Computed values

Compound & Symmetry & System & Method & Result \\
\hline
actinium bromide & P6₃/m & temperature: 300 & r²SCAN+rVV10 & r2SCAN-BTE phonon thermal conductivity at 300 K, maximised over all directions 2.33 W/m·K; lattice thermal conductivity along the least conductive direction at 300 K (BTE, r2SCAN) 1.30 W/m·K; ratio of largest to smallest principal lattice thermal conductivity at 300 K from the phonon Boltzmann equation at the r²SCAN level 1.79; average lattice thermal conductivity κ_L at 300 K without isotope scattering (Boltzmann transport equation, r2SCAN) 1.65 W/m·K; ⟨Γ/ω⟩ (phonon BTE, r2SCAN, 300 K) 1.9 %; proportion of κ_L due to wave-like phonon tunnelling at 300 K (Boltzmann equation, r2SCAN) 7 % \\
SnPtS₄ & P2/m & ultrathin sheet, layer count 2 & MACE-MPA-0+D3(BJ) (machine-learned potential) & energy of cleavage 0.49 J m⁻² \\
GaBP₂ & P4̄m2 & - & GGA-PBEsol & V/N 15.4 Å3/atom \\
platinum(II) iodide & C2/m & temperature: 300, doping: 19 & r²SCAN's bands with HSE06's correction to the gap (with spin-orbit coupling) & calculated E_g with SOC (negative values indicate band overlap) 1.39 eV \\
cesium thorate & P6₃/mcm & - & r²SCAN & V/N 23.5 Å3/atom \\
K3Cu4S4 & P2/m & - & r²SCAN+rVV10 & photon-energy span of the optically clear window above the lowest-lying plasmon mode 0.35 eV; energy width of the hyperbolic regime 0.65 eV; chroma 6; L* 47; colour coordinate a* -1; CIE b* -6 \\
K3Cl2F5 & P-3m1 & - & HSE & heat of formation -1.90 eV per atom \\
Nb₅FeB₂ & I4/mcm & - & r²SCAN & mass density 7.95 g cm⁻³; cohesive energy E_c 6.50 eV per atom; DOS at E_F 0.573 per eV per atom \\